Computed values

* amorphous Sb49In19Te32: r²SCAN+rVV10 (remark: a learned potential made the glass; this method failed its lab check; its conductivities tend to be low) κ_AF at 100 K 0.159 W/m·K, κ_AF at 150 K 0.166 W/m·K, κ_AF at 200 K 0.168 W/m·K, κ_AF at 250 K 0.169 W/m·K, κ_AF at 400 K 0.170 W/m·K, κ_AF at 500 K 0.171 W/m·K
* amorphous In48Sn25Ga18Al9 oxide: r²SCAN+rVV10 (remark: a learned potential made the glass; this method failed its lab check; its conductivities tend to be low) κ_AF at 600 K 0.893 W/m·K
* melt-quenched amorphous Ge30As39Se31: r²SCAN+rVV10 (remark: a learned potential made the glass; this method failed its lab check; its conductivities tend to be low) κ_AF at 600 K 0.187 W/m·K
* melt-quenched amorphous 60SiO2·24SrO·16CaO: r²SCAN+rVV10 (remark: a learned potential made the glass; this method failed its lab check; its conductivities tend to be low) κ_AF at 100 K 0.394 W/m·K, κ_AF at 150 K 0.515 W/m·K, κ_AF at 200 K 0.595 W/m·K, κ_AF at 250 K 0.651 W/m·K, κ_AF at 400 K 0.749 W/m·K, κ_AF at 500 K 0.784 W/m·K
* melt-quenched amorphous Si0.4Y0.32Al0.28O1.389N0.208: r²SCAN+rVV10 (remark: a learned potential made the glass; this method failed its lab check; its conductivities tend to be low) κ_AF at 100 K 0.430 W/m·K, κ_AF at 150 K 0.603 W/m·K, κ_AF at 200 K 0.725 W/m·K, κ_AF at 250 K 0.812 W/m·K, κ_AF at 400 K 0.958 W/m·K, κ_AF at 500 K 1.01 W/m·K
* amorphous Si92Ge8 oxide: r²SCAN+rVV10 (remark: a learned potential made the glass; the cells have voids; this method failed its lab check; its conductivities tend to be low) κ_AF at 600 K 1.06 W/m·K
* amorphous As28Te65Se7: r²SCAN+rVV10 (remark: a learned potential made the glass; this method failed its lab check; its conductivities tend to be low) κ_AF at 600 K 0.131 W/m·K
* melt-quenched amorphous 48TiO2·29ZrO2·23SiO2: r²SCAN+rVV10 (remark: a learned potential made the glass; this method failed its lab check; its conductivities tend to be low) κ_AF at 600 K 1.13 W/m·K
* melt-quenched amorphous 86.4HfO2·10.2Y2O3·3.4La2O3: r²SCAN+rVV10 (remark: a learned potential made the glass; this method failed its lab check; its conductivities tend to be low) κ_AF at 600 K 0.997 W/m·K
* melt-quenched amorphous 42SnO2·30MgO·20ZrO2·8ZnO: r²SCAN+rVV10 (remark: a learned potential made the glass; this method failed its lab check; its conductivities tend to be low) κ_AF at 100 K 0.436 W/m·K, κ_AF at 150 K 0.612 W/m·K, κ_AF at 200 K 0.738 W/m·K, κ_AF at 250 K 0.825 W/m·K, κ_AF at 400 K 0.961 W/m·K, κ_AF at 500 K 1.00 W/m·K
* melt-quenched amorphous Si0.95Al0.05O0.752N0.815: r²SCAN+rVV10 (remark: a learned potential made the glass; this method failed its lab check; its conductivities tend to be low) κ_AF at 100 K 0.448 W/m·K, κ_AF at 150 K 0.701 W/m·K, κ_AF at 200 K 0.893 W/m·K, κ_AF at 250 K 1.04 W/m·K, κ_AF at 400 K 1.30 W/m·K, κ_AF at 500 K 1.39 W/m·K
* melt-quenched amorphous 95.8TiO2·4.2Nb2O5: r²SCAN+rVV10 (remark: a learned potential made the glass; this method failed its lab check; its conductivities tend to be low) κ_AF at 100 K 0.530 W/m·K, κ_AF at 150 K 0.784 W/m·K, κ_AF at 200 K 0.970 W/m·K, κ_AF at 250 K 1.10 W/m·K, κ_AF at 400 K 1.32 W/m·K, κ_AF at 500 K 1.39 W/m·K